Calculations on Na₂Pb(BO₃)₂ [R3̄] with r²SCAN yield a unit-cell volume (hexagonal axes, 33 atoms) of 374.2 Å³ and a volume per atom of 11.34 Å³. Calculations on CsHI₃ [P1̄] with r2SCAN+rVV10 yield a unit-cell volume of 406.2 Å³ and a number of atoms in the cell of 10. Calculations on CaC2-type lutetium dicarbide [I4/mmm] with PBEsol yield a unit-cell volume (Z = 2) of 74.25 Å³. Calculations on copper [Fm3̄m] with PBE yield a unit-cell volume of 47.63 Å³ and a number of atoms in the cell of 4. Calculations on Ti₂PSe₂ [C2/m] with vdW-DF3-opt1 yield a unit-cell volume of 186.0 Å³ and a number of formula units Z of 2. Calculations on LiCdP [Pnma] with HSE06 yield a unit-cell volume (12 atoms) of 225.1 Å³. Calculations on germania [Pa3̄] with SevenNet-l3i5 (machine-learned potential) yield a unit-cell volume (12 atoms) of 108.3 Å³ and a volume per atom of 9.024 Å³. With HSE06, we obtain for ScLaSe3 [P21/m] a unit-cell volume (Z = 2) of 273.3 Å³ and a volume per atom of 27.33 Å³. With LDA, we obtain for the scandium indium oxide ScInO₃ [P6₃/mmc] a unit-cell volume (Z = 2) of 123.6 Å³ and a volume per atom of 12.36 Å³. Calculations on the Nb-In compound Nb₈In [I4/mmm] with r²SCAN yield a unit-cell volume of 332.3 Å³ and a number of formula units Z of 2. Calculations on Ta₂Ni₂SiP [P2₁/m] with PBE yield a unit-cell volume (12 atoms) of 159.1 Å³. Calculations on the Sc-Mn-Co compound ScMnCo [Imma] with SevenNet-0 (machine-learned potential) (remark: not the ground state) yield a unit-cell volume (Z = 4) of 164.7 Å³ and a volume per atom of 13.73 Å³. Calculations on Cu₅HgSbO₆ [P3̄1c] with PBE yield a unit-cell volume (Z = 2) of 331.9 Å³. With PET-OMat-S (machine-learned potential), we obtain for Mn2FeRh2CoAl2 [P-4m2] a unit-cell volume of 101.1 Å³ and a number of formula units Z of 1. Calculations on CoIn2SnBi [P3m1] with r²SCAN yield a unit-cell volume of 123.5 Å³ and a number of atoms in the cell of 5. With PET-OMat-S (machine-learned potential), we obtain for ferberite (FeWO4) [P2/c] a unit-cell volume (12 atoms) of 142.0 Å³ and a volume per atom of 11.83 Å³.